Computed values

At the r2SCAN level, 1T-ZrS2 in P-3m1 (element: S) shows a formation energy of a surface S vacancy of 3.55 eV.